According to r²SCAN+D3(BJ), GaSe (C2/m) has a cell volume V of 201.0 Å³ and a number of atoms in the cell of 8.